Calculated properties

compound & space group & theory & ε′(633 nm) & imaginary part of the dielectric function at 633 nm \\
\hline
Pd₉YSr₂ & R-3m, no. 166 & r²SCAN & -5.8 & 19 \\
NbTaCS₂ & P3m1, no. 156 & r2SCAN+rVV10 & 7.9 & 3.5 \\
SnGa₄ & C2/m, no. 12 & r²SCAN & -31 & 28 \\
RuZr₆Si₂ & P-62m, no. 189 & r²SCAN & -1.3 & 18 \\